With r2SCAN with spin–orbit coupling, we obtain for Ba3MgO9Ru2 [No. 164] a magnetic anisotropy constant of 0.15 MJ/m³ and a magnetic anisotropy energy of 0.090 meV per magnetic atom.
With r2SCAN with spin–orbit coupling, we obtain for K2LiCrCl6 [P-3m1] a magnetic anisotropy constant of 0.0033 MJ/m³ and a magnetic anisotropy energy of 0.0048 meV per magnetic atom.
With r2SCAN with spin–orbit coupling, we obtain for AlAu6Mn [No. 139] a magnetic anisotropy constant of -2.58 MJ/m³, a magnetic anisotropy energy of -2.2 meV per magnetic atom and a spin magnetisation of 0.36 T.
Calculations on Fe4NbTi3 [No. 123] with r2SCAN with spin–orbit coupling yield a magnetic anisotropy constant of -0.21 MJ/m³, a magnetic anisotropy energy of -0.036 meV per magnetic atom and a spin magnetisation of 0.27 T.
With r2SCAN with spin–orbit coupling, we obtain for Ti3PtZn2 [P4mm] a magnetic anisotropy constant of 0.11 MJ/m³ and a magnetic anisotropy energy of 0.065 meV per magnetic atom.
With r2SCAN with spin–orbit coupling, we obtain for MnPt2Zr [No. 139] a magnetic anisotropy constant of -3.58 MJ/m³ and a magnetic anisotropy energy of -1.5 meV per magnetic atom.
Calculations on FeNi2Si [No. 123] with r2SCAN with spin–orbit coupling yield a magnetic anisotropy constant of 1.33 MJ/m³ and a magnetic anisotropy energy of 0.36 meV per magnetic atom.
Calculations on C14H14MnN10 [No. 14] with r2SCAN with spin–orbit coupling yield a magnetic anisotropy constant of 0.0080 MJ/m³ and a magnetic anisotropy energy of 0.020 meV per magnetic atom.
Calculations on AuMnZn4 [No. 191] with r2SCAN with spin–orbit coupling yield a magnetic anisotropy constant of -1.86 MJ/m³ and a magnetic anisotropy energy of -1.0 meV per magnetic atom.
With r2SCAN with spin–orbit coupling, we obtain for MnN2Sc [No. 12] a magnetic anisotropy constant of 0.30 MJ/m³ and a magnetic anisotropy energy of 0.077 meV per magnetic atom.
Calculations on B2CrW [No. 38] with r2SCAN with spin–orbit coupling yield a magnetic anisotropy constant of 3.84 MJ/m³ and a magnetic anisotropy energy of 0.91 meV per magnetic atom.
With r2SCAN with spin–orbit coupling, we obtain for Ag2La2Ni15 [No. 166] a magnetic anisotropy constant of 0.75 MJ/m³, a magnetic anisotropy energy of 0.080 meV per magnetic atom, a magnetic anisotropy field of 6.2 T, a magnetic hardness parameter of 3.19, a bound on the energy product of 19 kJ/m³ and a spin magnetisation of 0.31 T.
With r2SCAN with spin–orbit coupling, we obtain for Au5Fe [No. 189] a magnetic anisotropy constant of -3.19 MJ/m³, a magnetic anisotropy energy of -2.0 meV per magnetic atom and a spin magnetisation of 0.39 T.
Calculations on Fe3IrTa2 [No. 194] with r2SCAN with spin–orbit coupling yield a magnetic anisotropy constant of -8.08 MJ/m³ and a magnetic anisotropy energy of -1.4 meV per magnetic atom.
With r2SCAN with spin–orbit coupling, we obtain for Br2Cs2F4W [No. 139] (remark: may be wrong, to judge by measurements) a magnetic anisotropy constant of -18.4 MJ/m³ and a magnetic anisotropy energy of -26 meV per magnetic atom.
With r2SCAN with spin–orbit coupling, we obtain for CoCu4Pd5 [No. 123] a magnetic anisotropy constant of 1.18 MJ/m³, a magnetic anisotropy energy of 0.97 meV per magnetic atom, a magnetic anisotropy field of 12 T, a magnetic hardness parameter of 5.06, a bound on the energy product of 11 kJ/m³ and a spin magnetisation of 0.24 T.
With r2SCAN with spin–orbit coupling, we obtain for Fe5Ni6Cu [Cmmm] a magnetic anisotropy constant of 0.076 MJ/m³, a magnetic anisotropy energy of 0.0058 meV per magnetic atom, a magnetic anisotropy field of 0.12 T, a magnetic hardness parameter of 0.19, a bound on the energy product of 141 kJ/m³ and a spin magnetisation of 1.65 T.
Calculations on Co5Pt [No. 189] with r2SCAN with spin–orbit coupling yield a magnetic anisotropy constant of 2.45 MJ/m³, a magnetic anisotropy energy of 0.21 meV per magnetic atom, a magnetic anisotropy field of 3.9 T, a magnetic hardness parameter of 1.10, a bound on the energy product of 505 kJ/m³ and a spin magnetisation of 1.59 T.
With r2SCAN with spin–orbit coupling, we obtain for Cr5RbSe8 [No. 12] a magnetic anisotropy constant of 0.035 MJ/m³, a magnetic anisotropy energy of 0.014 meV per magnetic atom and a spin magnetisation of 0.57 T.
With r2SCAN with spin–orbit coupling, we obtain for Ba2MnAs2 [Ibam] a magnetic anisotropy constant of 0.014 MJ/m³ and a magnetic anisotropy energy of 0.014 meV per magnetic atom.